HSE run on Ga4Se3S2 (C2/m, #12) finished: unit cell volume = 366.8 Å³, number of formula units Z = 2
rVV10 run on WTlOBr4 (C2/m, #12) finished: unit cell volume (14 atoms) = 371.7 Å³